DFT results

HSE06 predicts that chlorine at the oxygen position in ilmenite-type ZnSnO3 (space group R-3, rhombohedral) has an E(0/+1) - E_VBM of 3.34 eV and an E_CBM - E(0/+1) of 0.02 eV.
r2SCAN gives CaNbF6 (space group C2/m, monoclinic) an effective valence band density of states (300 K) of 2.4e+21 cm⁻³.
r2SCAN predicts that Sr2AlS3 (space group P-31m, trigonal) has a magnetic moment per atom of 0.00 μ_B/atom.
r2SCAN gives Ga3AlN4(100) surface (space group Pmn21, orthorhombic) a surface formation energy of 2.10 J/m^2.
r2SCAN gives ZrNi4Al3 (space group R-3m, rhombohedral) a stiffness coefficient c11 of 280 GPa, a stiffness coefficient c12 of 106 GPa, a stiffness coefficient c13 of 126 GPa, a stiffness coefficient c33 of 169 GPa, a stiffness coefficient c44 of 76.0 GPa and a stiffness coefficient c14 of -17.8 GPa.
PBEsol gives Pt2Mo-type VNi2 (space group Immm, orthorhombic) (-0.8% (010) biaxial strain) a lowest zone-centre optic mode frequency (negative when imaginary) of 188.0 cm⁻¹.
HSE06 gives an arsenic antisite on the aluminum site in Al8SbAs7 (space group F-43m, cubic) (Wyckoff position 16e at (0.13, 0.13, 0.13)) a PL FWHM (300 K, hole capture, initial charge 0) of 0.23 eV.
r2SCAN predicts that HfCuSi2 (space group P4/nmm, tetragonal) has a phonon free energy at 50 K of 41 meV atom⁻¹, a phonon free energy at 100 K of 39 meV atom⁻¹, a phonon free energy at 200 K of 25 meV atom⁻¹, a phonon free energy at 298 K of 2 meV atom⁻¹, a phonon free energy at 600 K of -111 meV atom⁻¹ and a phonon free energy at 1000 K of -320 meV atom⁻¹.
PBEsol predicts that MgYZn2Pb (space group I-4m2, tetragonal) has an incompressibility of 64 GPa.
PBEsol gives CoPtAs (space group P4/nmm, tetragonal) a lowest zone-centre optic mode frequency (negative when imaginary) of 59.33 cm⁻¹.
r²SCAN+rVV10 gives 119Sn Mössbauer spectroscopy of BaAu2SnS4 (space group C2221, orthorhombic) a Sn isomer shift relative to CaSnO3 or SnO2 of 1.53 mm/s, a quadrupolar splitting for Sn of -0.21 mm/s, a Vzz(Sn) of 2.48 ×10²¹ V/m² and a Sn-site field-gradient asymmetry parameter of 0.19.
r2SCAN gives Ag2GaBS4 (space group C2) a CBM effective mass of 0.22 m_e.
r2SCAN predicts that olivine-type NaLuSiO4 has a me*[010] of 0.49 m_e, an effective mass of electrons along the crystallographic c axis of 0.50 m_e and an electron effective mass along a of 0.50 m_e.
r²SCAN+rVV10 gives La3Te4(100) surface (space group I-43d, cubic) (La-terminated, with 2 Te beneath and, on the other side, terminated by 2 Te, with 2 La beneath) an averaged surface energy E_surf of 0.75 J/m^2 and an average isotropic surface stress (positive = tensile) of 0.4 N/m.
r²SCAN+rVV10 predicts that HgTcO4Cl (space group C2/m, monoclinic) has a formation energy relative to the convex hull of 4 meV atom⁻¹, an atomisation energy per atom of 4.04 eV/atom, a theoretical density of 5.03 g/cm^3 and a formation enthalpy with spin-orbit coupling of -1.168 eV/atom.
r²SCAN+rVV10 shifted to the HSE06 gap predicts that RbGaCl4 (space group Pnma, orthorhombic) has a direct absorption onset at α = 1 μm⁻¹ of 6.19 eV, a theoretical onset–gap separation (E_onset − E_gap) of 0.13 eV, a direct absorption onset at α = 10 μm⁻¹ of 6.57 eV, a 589 nm absorption coefficient due to k-conserving transitions of 0.00 per μm and a theoretical maximum power conversion efficiency of a 0.5 μm thick solar cell from direct absorption of 0.0 %.
HSE06 gives Na4SrGe2Se6 (space group C2, monoclinic) a theoretical min. direct gap of 3.27 eV and a bandgap calculated with spin–orbit coupling (SOC) of 3.05 eV.
r2SCAN gives Sr2LaSi4 (space group Immm, orthorhombic) a theoretical density of 4.09 g/cm^3, an energy relative to competing phases of 21 meV atom⁻¹, an atomisation energy per atom of 4.34 eV/atom and a total density of states (TDOS) at EF of 0.48 per eV per atom.
r2SCAN gives Sc4Pd2CuAu (space group R-3m) a Vzz(Pd) of -0.04 ×10²¹ V/m², a Vzz(Cu) of 0.32 ×10²¹ V/m², a Cu-site field-gradient asymmetry parameter of 0.00, an abs(CQ) for Cu of 1.69 MHz and a highest NQR transition frequency for Cu of 0.843 MHz.
r2SCAN predicts that MgZnTi2O6 (space group R3) (at 600 K) has an a-axis phonon thermal conductivity κph of 3.6 W/m·K, a lattice thermal conductivity along the b axis of 3.6 W/m·K and a κL along c of 3.1 W/m·K.
PBEsol predicts that AgAlS2 (space group Pna21, orthorhombic) (pressure: 2 GPa) has a lowest zone-centre optic mode frequency (negative when imaginary) of 34.77 cm⁻¹, an average high-frequency dielectric constant of 6.145 and a long-wavelength index of refraction (isotropic average) of 2.479. In the lab, AgAlS2 (chalcopyrite, I-42d) at ambient pressure shows a refractive index of 2.3.
revTPSS gives β-FeSe (space group P4/nmm, tetragonal) a Fe spin magnetic moment ms of 2.15 μ_B.
the RPA on formation and cohesion (on r²SCAN's orbitals) predicts that BeTe (space group F-43m) has an energy of formation from the elements within the RPA of -0.57 eV/atom and a RPA cohesive energy of 3.27 eV/atom. Experiment gives it a cohesive energy of 661 kJ/mol (heats of formation).
r2SCAN predicts that monoclinic GdAl3(BO3)4 (space group C2, monoclinic) has a paramagnetic Curie temperature θp of 0.12 K.